| crystal | symmetry | method | result |
|---|---|---|---|
| PbCdTe2 | P3m1 | DFT-PBEsol | cell volume (Z = 1) 160.4 Å³ |
| orthorhombic Ru5Ni3 | Pmm2 | DFT-PBEsol | cell volume (Z = 1) 98.99 Å³ |
| AlB3N3Sb | R3m | DFT-r2SCAN | cell volume (hexagonal axes, 24 atoms) 241.7 Å³; volume per atom 10.07 Å³ |
| trigonal RbLu2OF5 | P3m1 | DFT-r2SCAN | cell volume 135.1 Å³; number of atoms in the cell 9 |
| orthorhombic Mg2CdZnSe4 | Amm2 | DFT-r2SCAN | cell volume 415.9 Å³; number of atoms in the cell 16; volume per atom 26.00 Å³ |
| tetragonal Tl2Ba2CuO6 | I4/mmm | DFT-r2SCAN | cell volume (22 atoms) 352.0 Å³ |
| monoclinic NaSr2LaTe4 | Pm | DFT-r2SCAN | cell volume (Z = 2) 585.8 Å³ |
| rhombohedral ZrMoN2 | R-3m | PET-OMAD-S (machine-learned potential) | cell volume (hexagonal axes, Z = 3) 128.5 Å³ |